- intermetallic YIn2Al (P4/mmm): r2SCAN yttrium electric field gradient (Vzz) 0.58 ×10²¹ V/m², (Vxx − Vyy)/Vzz at the Y site 0.00, indium electric field gradient (Vzz) 11.2 ×10²¹ V/m², (Vxx − Vyy)/Vzz at the In site 0.12, absolute value of eQV_zz/h at the indium nucleus 210 MHz, highest-frequency In NQR line 34.9 MHz
- D88 Zr5Si3, Ga replacing Si, 1 in 12: PBEsol substitution energy E_sub 0.81 eV
- indium bismuthide (P4/nmm), -1.2% biaxial strain in the (100) plane: r2SCAN avg. in-plane stress (+ = tension) -0.445 GPa
- W2Mn3Si (tungsten manganese silicide) (P6_3/mmc): r2SCAN shear elastic modulus 158 GPa, modulus of elasticity in tension 391 GPa, Poisson's ratio 0.24, calculated density 12.2 g/cc, B 253 GPa, universal anisotropy index A^U 0.10
- Ba3Si2B6O16 (P-1): HSE06 theoretical band gap Eg 7.45 eV
- melt-quenched amorphous Al2O3–CaO (42.9 mol% Al2O3, 57.1 mol% CaO): r²SCAN+rVV10 (remark: a learned potential made the glass) mass density (ρ) 2.917 g/cc, modulus of elasticity in tension 91.669 GPa, mean coordination of the cations 4.873, average bond length 2.075 Å, formation energy E_f -3.269 eV/atom
- alpha-gold monoselenide: r²SCAN+rVV10 single-crystal elastic constant C44 3.4 GPa, single-crystal elastic constant C55 5.6 GPa, single-crystal elastic constant C66 40.9 GPa, single-crystal elastic constant C15 1.6 GPa, single-crystal elastic constant C25 1.0 GPa, single-crystal elastic constant C35 -1.8 GPa
- CaHf(AsO4)2 (C2/m): r2SCAN mh* (∥ b) 1.4 mₑ, hole eff. mass (5° from c) 16 mₑ
- intermetallic MgTiRuIr (F-43m), +1% biaxial strain in the (111) plane: HSE06 lowest optical phonon frequency at Γ (imaginary shown as negative) 169.6 cm⁻¹
- Li4(BH4)(NH2)3 (I2_13): r2SCAN rms vibrational amplitude of lithium along a single axis at T = 0 K 0.093 Å, rms vibrational amplitude of boron along a single axis at T = 0 K 0.081 Å, rms vibrational amplitude of nitrogen along a single axis at T = 0 K 0.073 Å, rms vibrational amplitude of hydrogen along a single axis at T = 0 K 0.162 Å
- melt-quenched amorphous O60Al40, Ag interstitial defect: HSE06 (remark: this method missed its lab check; a learned potential made the glass; only 3 of 6 sites gave a value; often inside a band) std. dev. over sites, vertical level vs. VBM, +1 → +2 0.12 eV
- intermetallic LaY4Cu5 (P4/mmm): r2SCAN shear elastic modulus 33.0 GPa, modulus of elasticity in tension 85.7 GPa, Poisson's ratio 0.30, calculated density 6.30 g/cc, B 70.8 GPa, universal anisotropy index A^U 0.03
- K6Zn3O (potassium zinc oxide) (C2/m): HSE06 density of states within about 0.2 eV of the Fermi energy 0.365 states/eV per atom
- SiC (P63mc), As on Si's site, site 2b at 1/3 2/3 0.31: r²SCAN with HSE06 band edges (remark: further charges may be stable) (+/0) charge transition level above the VBM 2.80 eV, donor ionization energy (+/0) 0.07 eV; vs lab value: SiC (4H, P63mc): defect level below the conduction band = 67 meV (for As, donor, hexagonal site, Hall effect)
- La2O2(SeO3) (Pc): HSE06 theoretical band gap Eg 4.96 eV
- AgNi5Se8 (silver nickel selenide) (I-4m2), neutral Se on the Ni site (4-fold site), 28-atom cell, from the pure elements: LDA (remark: doubtful: it includes the strain energy of another functional's geometry) E_f 0.54 eV
- LuxSc1−xVO4 (x = 0.75) (I4_1/amd), random substitutional alloy: r2SCAN average volume per atom 12.5 Å³/atom
- Ca2Ir2Si2C (C2/m): r2SCAN σ_abs/V for a small spherical nanoparticle in water at λ = 400–700 nm 16 μm²/μm³, σ_abs/V for a small spherical nanoparticle in water at λ = 700–1350 nm 6.4 μm²/μm³
- Pd2AgAs (palladium silver arsenide) (Fm-3m): HSE06 (remark: without LO-TO splitting) highest-frequency Γ mode without LO–TO splitting 173 cm⁻¹
- Ag3SbO4 (P4_122): HSEsol average volume per atom 13.6 Å³/atom
- HfZr2Zn6 (P6/mmm): r2SCAN formation energy per atom -0.33 eV/atom
- intermetallic Hf5TiIn4 (P4/mmm): r2SCAN CIELAB lightness L* 75, CIELAB red-green coordinate a* -1, CIE b* 2, CIELAB chroma C* 2
- Ba2TiPtO6 (Fm-3m): PBEsol (remark: doubtful) electron effective mass 0.40 mₑ
- Er on Cd2SeTe(001): r2SCAN specific interface energy γi -2.79 J/m2